CaTb3Mn4O12 in Pm by r2SCAN (remark: 4f moments left out) -> magnetization M 0.8 Bohr magnetons per atom
CuAu2F8 in P21/c by r2SCAN -> band-gap shift per unit pressure -12.7 meV/GPa, computed dE_g/d ln V 0.31 eV, computed volume deformation potential of the minimum direct band gap 0.42 eV, volume scaling exponent of the magnetic moment 0.01, bulk modulus −V(∂P/∂V) 24.2 GPa
VF3·3H2O in R3m by r2SCAN + SOC -> vanadium orbital moment m_orb for S ∥ c -0.024 Bohr magnetons, orbital magnetic moment of vanadium with spins along the a axis -0.034 Bohr magnetons
Rb3Na3CdBr8 in R-3m by r2SCAN+rVV10 -> first-neighbor distance r(Cd–Br) 2.82 Å, first-neighbor distance r(Na–Br) 2.97 Å, first-neighbor distance r(Rb–Br) 3.36 Å
MoSiGe in P3212 by BEEF-vdW -> lowest ω_opt(Γ) (< 0 if imaginary) 146.8 cm⁻¹
CdGeAsP in I212121 by r2SCAN -> percentage change in lattice constant a for a volume change of 1% 0.33, Δb/b (%) per 1% ΔV/V 0.30, % change in c per 1% change in cell volume 0.37
AgAlGeSe4 in I-4, at 300 K by r2SCAN+rVV10 -> κL along a in a single 100 nm grain 1.3 W/(m K), phonon thermal conductivity in the b direction inside one 100 nm grain 1.3 W/(m K), lattice contribution to the thermal conductivity along c within one grain of size 100 nm 1.4 W/(m K)
CaUO2(SeO3)2 in P-1 by r2SCAN -> density of states effective mass for electrons 34 mₑ, effective density of states for electrons at T = 300 K 4.9e+21 per cm³, E_CB2 − E_CB1 0.05 eV, hole effective mass mp* 7.9 mₑ, hole density-of-states effective mass 9.2 mₑ, valence-band effective DOS at 300 K 7e+20 per cm³
ScPt on ZnTe(001) by r2SCAN -> interfacial energy γ 0.32 J/m²
C18H14F2N2Si in P-1 by HSE06 -> computed energy band gap 2.9 eV
Th2AlH4 in I4/mcm by r2SCAN -> average Bader volume of Th 22.0 Å3, average Bader volume of Al 24.7 Å3, average Bader volume of H 6.6 Å3
zinc rhodium oxide spinel, antisite rhodium on the zinc sublattice (RhZn) by r2SCAN with HSE06 band edges -> (0/−) charge transition level above the VBM 2.31 eV, (0/−) charge transition level below the CBM 0.59 eV
InN (indium nitride), indium vacancy (VIn) by r2SCAN with HSE06 band edges -> number of unpaired electrons per defect of charge +3 0.00, number of unpaired electrons per defect of charge +2 1, number of unpaired electrons per defect of charge +1 0.00
Sn(BF4)F in Cc by r2SCAN+rVV10 -> elastic stiffness constant C44 6.9 GPa, elastic stiffness constant C55 13.2 GPa, elastic stiffness constant C66 15.3 GPa, elastic stiffness constant C15 -7.8 GPa, elastic stiffness constant C25 1.6 GPa, elastic stiffness constant C35 -4.1 GPa
SrAgSCl in R-3m by HSE06 -> computed energy band gap 2.8 eV
Al4SiC4 in P63mc, silicon vacancy (VSi) by HSE06 -> (2+/+) charge transition level above the VBM 1.04 eV, (2+/+) charge transition level below the CBM 0.89 eV
RbCeScCl6 in C2/c by r2SCAN+U -> magnetization M 0.2 Bohr magnetons per atom
ordered BeGeAs0.5P1.5 in C2, electrons by r2SCAN + SOC (remark: The undoped crystal's own electrons and holes change the coefficient by 10 μV/K or more up to 10¹⁸ per cm³ at 900 K, and the second set's often at heavier doping and lower temperature too. Those values hang on the gap, and on giving electrons and holes the same relaxation time. r2SCAN usually makes a gap too narrow. HSE06 gives these bands a gap of 1.44 eV) -> maximum PF/τ at 300 K 6.1 ×10¹⁰ W/(m K² s), maximum PF/τ at 600 K 25 ×10¹⁰ W/(m K² s), maximum PF/τ at 900 K 55 ×10¹⁰ W/(m K² s)
Mo4N3 in Imm2 by PBEsol -> bulk modulus B0 364 GPa
Mg2IrSn in P63/mmc, migration of the magnesium interstitial, path: the easiest that leads in all three directions by r2SCAN on a learned potential's paths -> 3D migration barrier 2.02 eV
rhombohedral Al4C3 in R-3m by MACE-MPA-0+D3(BJ) (machine-learned potential) -> lowest ω_opt(Γ) (< 0 if imaginary) 162.7 cm⁻¹
Cu4Si in I4/m, +0.75% uniaxial strain along [001] by PBEsol -> lowest ω_opt(Γ) (< 0 if imaginary) 132.4 cm⁻¹
CaAlGeF in P4/nmm by r2SCAN -> n(Al 3p) per atom summed over filled states 2.0, centre of gravity of the occupied Al 3p states with respect to the top of the valence band -5.22 eV, n(Ge 4s) per atom summed over filled states 1.4, centre of gravity of the occupied Ge 4s states with respect to the top of the valence band -8.14 eV, n(Ge 4p) per atom summed over filled states 3.5, centre of gravity of the occupied Ge 4p states with respect to the top of the valence band -2.68 eV
CePdIn4 (150) surface in Cmcm by r2SCAN -> WF 3.9 eV